Computed values

In the lab, Mg2SiO4 (forsterite, Pnma) shows a band gap of 8.7 eV (300 K, normal-incidence specular reflectance). At the hybrid DFT (HSE06) level, ringwoodite (Mg<sub>2</sub>SiO<sub>4</sub>) shows a theoretical E<sub>g</sub> of 6.98 eV. At the r²SCAN with HSE06 band edges level, interstitial Mn in monoclinic HfO2 in P21/c (remark: further charges may be stable) shows a transition level (3+/4+) above E<sub>v</sub> of 0.47 eV, a transition level (3+/4+) below E<sub>c</sub> of 5.21 eV, a triple donor level (2+/3+) above E<sub>v</sub> of 2.16 eV, a triple donor level (2+/3+) below E<sub>c</sub> of 3.53 eV, a double donor level (+/2+) above E<sub>v</sub> of 3.91 eV and a double donor level (+/2+) below E<sub>c</sub> of 1.78 eV.